Simulation summary

r2SCAN run on MnCu₃S₄ (001) [No. 121], terminated by a half-occupied layer of Cu, with 2 S beneath finished: azimuthally averaged tensile surface stress = -0.5 N/m